Computed values

orthorhombic Ni2GaGe2(100) surface (Pmmn, orthorhombic), 8.0 Å slab | r²SCAN | specific surface energy 0.88 J/m²
Zn2Ti3Ta2O13 (P-1), (100) surface | r²SCAN | specific surface energy 1.11 J/m²
cubic BaSrMo2O6(221) surface (Fm-3m, cubic) | r²SCAN | specific surface energy 1.55 J/m²
monoclinic MoO2(011) surface (P21/c, monoclinic) | r²SCAN | specific surface energy 1.65 J/m²
orthorhombic Ni3CuAl2(100) surface (Cmmm, orthorhombic), 5.2 Å slab | GGA-PBEsol | specific surface energy 2.32 J/m²
YPdGa2Al4 (P4/mmm), (001) surface, ending in half a plane of Y over Ga | r²SCAN | specific surface energy 1.13 J/m²
monoclinic AgCoTe4(100) surface (C2/m, monoclinic), outermost layer Te, subsurface Te and AgCo | r2SCAN+rVV10 | specific surface energy 0.40 J/m²
C4H11NBr2 (Pnma), (001) surface | r2SCAN+rVV10 | specific surface energy 0.17 J/m²